{"compound": "Ba₂SnGeO₆", "space_group": "P3̄m1", "method": "r2SCAN", "net spin moment [μ_B/atom]": 0.00}